| Formula | Space group | System | Theory | Remark | Result |
|---|---|---|---|---|---|
| ZrNiGe | Pnma | holes | r2SCAN + spin-orbit coupling | The undoped crystal's own electrons and holes change the coefficient by 10 μV/K or more up to 10²¹ per cm³ at 300 K, up to 10²¹ at 600 K and up to 10²¹ at 900 K, and the second set's often at heavier doping and lower temperature too. Those values, of which some even have their sign reversed, hang on the overlap, and on giving electrons and holes the same relaxation time. HSE06 gives these bands no gap | Seebeck coefficient at 600 K (doping 1e+18 per cm³) -53 μV/K; Seebeck coefficient at 600 K (doping 1e+19 per cm³) -53 μV/K; Seebeck coefficient at 600 K (doping 1e+20 per cm³) -47 μV/K; Seebeck coefficient at 600 K (doping 1e+21 per cm³) 13 μV/K |
| YLiSTe | R-3m | - | r²SCAN | - | lowest optical phonon at the zone centre (negative if imaginary) 60.15 cm⁻¹ |
| sodium lithium neptunium iodide (Na2LiNpI6) | R3 | - | r2SCAN+rVV10 | - | volume 37.1 Å³/atom |
| Fe2InSnO6 | P1 | - | r2SCAN+U shifted to the HSE06 gap | - | calculated onset above band gap 1.43 eV; onset of direct absorption at 10 per μm 2.89 eV; direct absorption at 589 nm 0.23 per μm; efficiency of an ideal solar cell 0.5 μm thick by direct absorption 7.7 % |
| K2Mg2Si2O7 | P-31m | - | r²SCAN | - | mean on site force constant (K) 76 N/m; mean on site force constant (Mg) 155 N/m; mean on site force constant (Si) 706 N/m; mean on site force constant (O) 284 N/m |
| Cr3Al | Pm-3n | (110) surface, ending in half a plane of Al over 2 Cr | r²SCAN | - | work function 4.11 eV |
| ScGeSe | P4/nmm | - | r²SCAN | metallic, and in good metals electrons carry most of the heat | electronic thermal conductivity by Wiedemann Franz at 300 K 30 W/(m K); bulk over shear modulus 1.70; longitudinal sound speed 5.20 km/s; transverse sound speed 2.98 km/s; mean sound speed 3.31 km/s; Debye temperature 366 K; minimum lattice thermal conductivity 0.85 W/(m K) |
| CaHfGe2O7 | C2 | - | r²SCAN | - | calculated non-polar reference's band gap 1.68 eV |
| barium manganese cobalt phosphide (BaMnCoP2) | I-4m2 | - | r²SCAN | - | elastic constant (C11) 139 GPa; elastic constant (C12) 14.3 GPa; elastic constant (C13) 37.6 GPa; elastic constant (C33) 107 GPa; elastic constant (C44) 43.8 GPa; elastic constant (C66) 56.6 GPa |
| CaY8 | I4/mmm | - | r²SCAN | - | volume 34.7 Å³/atom |
| Zr2NbCu intermetallic | P4/mmm | - | r²SCAN | - | unscreened plasma energy of free electrons 5.23 eV; least unscreened plasma energy over polarisations 4.49 eV; lowest plasmon 11.09 eV; plasmonic quality −ε1/ε2 at 633 nm 0.31; sunlight absorbed by an opaque piece 35 %; daylight through a 10 nm film 25 % |
| CrMn2Co | Fm-3m | - | PBEsol | doubtful | lattice constant a 5.632 Å; density 8.210 g/cm³; mean distance to the nearest neighbour 2.439 Å; shortest distance from Mn to its first shell of neighbours 2.439 Å; longest distance from Mn to its first shell of neighbours 2.439 Å |